Simulation summary

- K2NiF4-type Ca2SiO4 [I4/mmm], O vacancy, site 4c at 0 0.5 0: r²SCAN with HSE06 band edges (remark: further charges may be stable) unpaired electrons (charge +2) 0.00, unpaired electrons (charge +1) 1, unpaired electrons (charge 0) 0.00